NaKPdC2 in P3m1 / DFT-r2SCAN / cell volume V (Z = 1) 106.8 Å³
NaAcSeTe in R3m / BEEF-vdW / cell volume (hexagonal axes, 12 atoms) 410.6 Å³
Y2Al5BN8 in P3m1 / SevenNet-0 (machine-learned potential) / volume of the conventional unit cell (16 atoms) 190.6 Å³
V2Ru5As in Pbam / DFT-r2SCAN / unit cell volume 215.2 Å³ / number of atoms in the cell 16
Hg3Cd2SeTe4 in Cm / DFT-PBE / unit cell volume 705.9 Å³ / number of formula units Z 2
Be4SeS3 in P-43m / DFT-r2SCAN / volume of the unit cell (8 atoms) 120.7 Å³
InB3P2Sb2 in R3m / PET-OMat-S (machine-learned potential) / cell volume V (hexagonal axes) 441.9 Å³ / number of atoms in the cell 24
CuRh2Te4 in Fd-3m / DFT-r2SCAN / unit cell volume 1341 Å³ / number of formula units Z 8 / volume per atom 23.94 Å³
Ta2V3Si in P63/mmc / DFT-PBEsol / unit cell volume 171.2 Å³ / number of atoms in the cell 12
TiIrCu4 in F-43m / r2SCAN+rVV10+SOC / conventional cell volume 295.5 Å³ / number of atoms in the cell 24
TaNbN2 in Imm2 / MACE-MPA-0 (machine-learned potential) / cell volume V (8 atoms) 87.63 Å³
CuZn3InS5 in C222_1 / r2SCAN+rVV10 / unit cell volume (40 atoms) 798.8 Å³
CoNiAg14 in Cmmm / PET-OMat-S (machine-learned potential) / unit-cell volume (Z = 2) 543.3 Å³
KZrO2 in R-3m / DFT-r2SCAN / volume of the unit cell (hexagonal axes, 12 atoms) 169.6 Å³
ZnAl2GeO6 in R3 / DFT-HSE06 / unit-cell volume (hexagonal axes) 273.0 Å³ / number of atoms in the cell 30 / volume per atom 9.102 Å³
dinickel phosphide (Ni2P) in P-62m / revPBE+D3 / conventional cell volume (9 atoms) 95.13 Å³ / volume per atom 10.57 Å³